{"compound": "RbNi2CoO6", "space_group": "P-31m", "system": "temperature: 300", "method": "r2SCAN+U", "lattice thermal conductivity in its best direction at 300 K by the Boltzmann equation in r2SCAN+U [W/(m K)]": 60.04, "lattice thermal conductivity in r2SCAN+U at 300 K in the worst direction [W/(m K)]": 1.84, "ratio of the lattice thermal conductivity in r2SCAN+U at 300 K in the best direction to that in the worst": 32.7, "mean lattice thermal conductivity with one isotope of each element at 300 K by the Boltzmann equation in r2SCAN+U [W/(m K)]": 45.25, "mean width of the phonons, as a share of their frequency, in r2SCAN+U at 300 K [%]": 0.6, "share of the heat-carrying phonons' scattering that is by four-phonon collisions at 300 K by the Boltzmann equation in r2SCAN+U [%]": 8}